Calculated properties

compound; symmetry; method; energy of formation [eV/atom]; experimental value
BaAuGeTe₃; P2₁/m, #11; r²SCAN+rVV10; -0.65; -
Zr5Pt2In4; Pnnm; r2SCAN; -0.71; -
CdLaYAl; F-43m; HSE06; -0.43; -
Bi₂Zn₃B₇N₇; P3, #143; r2SCAN; -0.91; -
AgCu₆VMo₅O₂₄; P1, #1; r²SCAN+U; -1.53; -
Zn₂AlNSe₂; Cmc2₁, #36; HSE06; -0.85; -
MnRh₂Ir intermetallic; I4̄m2, #119; r2SCAN; -0.23; -
Zn₂InP₂ (zinc indium phosphide); I4/mmm, #139; PET-OMAD-S (machine-learned potential); 0.02; -
ordered SrIn₀.₅Ga₁.₅Al₂; P4̄m2, #115; r2SCAN; -0.37; -
ThMn12-type LaFe₁₂; -; r2SCAN; 0.08; -
CdCl2-type manganous chloride; -; r2SCAN; -1.62; formation enthalpy -115.2 kcal/mol (CdCl2 type, 298 K)
BeGa2S4; I-42m; r2SCAN; -0.95; -
TiCoAs (titanium cobalt arsenide); Pnma, #62; r2SCAN; -0.76; -
TaSi (tantalum silicide); Cmmm, #65; optB88-vdW; -0.11; -
Mg₈RuAg₂ intermetallic; Immm, #71; r2SCAN; -0.08; -
Mg₂Al₄ZrSiN₈; P1, #1; r2SCAN; -1.48; -
SrZnGaAl₂ intermetallic; I4mm, #107; r2SCAN; -0.41; -
ordered In₀.₅Ga₀.₅P₀.₅As₀.₅; P3m1, #156; HSE06; -0.39; -
NiWO(PO₄)₂; Pnma, #62; r²SCAN+U; -2.16; -
SrPt₂Ge₂ (strontium platinum germanide); I4/mmm, #139; r2SCAN; -0.82; -
Ca₃YZr₂N₆ (calcium yttrium zirconium nitride); C2/m, #12; r2SCAN; -1.59; -
Sr₂RuTaO₆ (strontium ruthenium tantalum oxide); C2/m, #12; r2SCAN; -2.75; -
Ba₂Ti₃Ir₄O₁₈ (barium titanium iridium oxide); P2₁/c, #14; r2SCAN; -2.07; -
potassium pentachlorooxomolybdate(V) (K₂MoOCl₅); Pnma, #62; r²SCAN+rVV10; -1.88; -